Within HSE06, CdMg3S2Te2 (space group No. 6) is found to have a computed direct band gap of 1.865 eV.
BaZn3Sn4O12 (space group No. 204) was studied in r2SCAN, where its minimum Zn–O interatomic distance equals 2.04 Å, its minimum Sn–O interatomic distance equals 2.07 Å and its minimum Ba–O interatomic distance equals 2.80 Å.
TiNb3V7Mo (space group Cm) was studied in linear response in r²SCAN, where its electron-phonon coupling constant equals 0.44.
ReAlGe (space group No. 107) was studied in r2SCAN, where its r.m.s. amplitude of thermal vibration of Re along the c-axis at T = 298 K equals 0.048 Å, its rms vibrational amplitude of rhenium in a direction perpendicular to c at 298 K equals 0.046 Å, its r.m.s. amplitude of thermal vibration of Al along the c-axis at T = 298 K equals 0.057 Å, its rms vibrational amplitude of aluminum in a direction perpendicular to c at 298 K equals 0.066 Å, its r.m.s. amplitude of thermal vibration of Ge along the c-axis at T = 298 K equals 0.056 Å and its rms vibrational amplitude of germanium in a direction perpendicular to c at 298 K equals 0.059 Å.